Crystal  Symmetry  Method  Result
intermetallic ZrWFe4  F-43m  DFT-r2SCAN  cell volume (24 atoms) 332.6 Å³; volume per atom 13.86 Å³
LaCuSi3 (lanthanum copper silicide)  I4mm  DFT-r2SCAN  unit cell volume 177.7 Å³; number of atoms in the cell 10